Computed values

LaO9Sb3 (Cmcm), holes | r²SCAN + SOC | highest power factor over relaxation time (300 K): 9.1 ×10¹⁰ W/(m K² s) | highest power factor over relaxation time (600 K): 17 ×10¹⁰ W/(m K² s) | highest power factor over relaxation time (900 K): 22 ×10¹⁰ W/(m K² s)
AsPdY (Pnma), holes | r²SCAN + SOC (remark: The undoped crystal's own electrons and holes change the coefficient by 10 μV/K or more up to 10¹⁹ per cm³ at 300 K, up to 10²⁰ at 600 K and up to 10²⁰ at 900 K, and the second set's often at heavier doping and lower temperature too. Those values, of which some even have their sign reversed, hang on the gap, and on giving electrons and holes the same relaxation time. r2SCAN can close a real gap. HSE06 gives these bands a gap of 0.02 eV) | highest power factor over relaxation time (300 K): 5.5 ×10¹⁰ W/(m K² s) | highest power factor over relaxation time (600 K): 6.1 ×10¹⁰ W/(m K² s) | highest power factor over relaxation time (900 K): 8.5 ×10¹⁰ W/(m K² s)
InNOZn (Pmc21), conduction-band electrons | r²SCAN + SOC (remark: The undoped crystal's own electrons and holes change the coefficient by 10 μV/K or more up to 10¹⁸ per cm³ at 600 K and up to 10¹⁹ at 900 K, and the second set's often at heavier doping and lower temperature too. Those values hang on the gap, and on giving electrons and holes the same relaxation time. r2SCAN usually makes a gap too narrow. HSE06 gives these bands a gap of 1.10 eV) | highest power factor over relaxation time (300 K): 0.89 ×10¹⁰ W/(m K² s) | highest power factor over relaxation time (600 K): 2.6 ×10¹⁰ W/(m K² s) | highest power factor over relaxation time (900 K): 5.1 ×10¹⁰ W/(m K² s)
LaO2TeY (I4mm), holes | HSE06 + SOC | highest power factor over relaxation time (300 K): 45 ×10¹⁰ W/(m K² s) | highest power factor over relaxation time (600 K): 94 ×10¹⁰ W/(m K² s) | highest power factor over relaxation time (900 K): 130 ×10¹⁰ W/(m K² s)
Sr2Ge3O8 (C2/m), holes | HSE06 + SOC | highest power factor over relaxation time (300 K): 19 ×10¹⁰ W/(m K² s) | highest power factor over relaxation time (600 K): 23 ×10¹⁰ W/(m K² s) | highest power factor over relaxation time (900 K): 24 ×10¹⁰ W/(m K² s)
FNSi2Sr6 (Fm-3m), conduction-band electrons | HSE06 + SOC | highest power factor over relaxation time (300 K): 4.1 ×10¹⁰ W/(m K² s) | highest power factor over relaxation time (600 K): 11 ×10¹⁰ W/(m K² s) | highest power factor over relaxation time (900 K): 21 ×10¹⁰ W/(m K² s)
GeO6SrTe (P312), holes | HSE06 + SOC (remark: The holes are so heavy that they may hop rather than move in bands, which the calculation assumes) | highest power factor over relaxation time (300 K): 19 ×10¹⁰ W/(m K² s) | highest power factor over relaxation time (600 K): 20 ×10¹⁰ W/(m K² s) | highest power factor over relaxation time (900 K): 20 ×10¹⁰ W/(m K² s)
Ba2Cu2F2STe (P4mm), conduction-band electrons | HSE06 + SOC | highest power factor over relaxation time (300 K): 6.2 ×10¹⁰ W/(m K² s) | highest power factor over relaxation time (600 K): 22 ×10¹⁰ W/(m K² s) | highest power factor over relaxation time (900 K): 42 ×10¹⁰ W/(m K² s)
As4Cd2GeSi (I-4), holes | HSE06 + SOC | highest power factor over relaxation time (with a coefficient of at least 100 microvolt per K, 300 K): 5.7 ×10¹⁰ W/(m K² s) | highest power factor over relaxation time (with a coefficient of at least 100 microvolt per K, 600 K): 28 ×10¹⁰ W/(m K² s)
CdS3Zn2 (Cc), conduction-band electrons | r²SCAN + SOC | highest power factor over relaxation time (300 K): 1.7 ×10¹⁰ W/(m K² s) | highest power factor over relaxation time (600 K): 4.7 ×10¹⁰ W/(m K² s) | highest power factor over relaxation time (900 K): 8.4 ×10¹⁰ W/(m K² s)
CsNa3P4O12·4H2O (Imm2), conduction-band electrons | r²SCAN + SOC | highest power factor over relaxation time (300 K): 3.1 ×10¹⁰ W/(m K² s) | highest power factor over relaxation time (600 K): 8.5 ×10¹⁰ W/(m K² s) | highest power factor over relaxation time (900 K): 15 ×10¹⁰ W/(m K² s)
ordered Ag2Te0.75Se0.25 (P1), holes | HSE06 + SOC | highest power factor over relaxation time (300 K): 9.7 ×10¹⁰ W/(m K² s) | highest power factor over relaxation time (600 K): 19 ×10¹⁰ W/(m K² s) | highest power factor over relaxation time (900 K): 27 ×10¹⁰ W/(m K² s)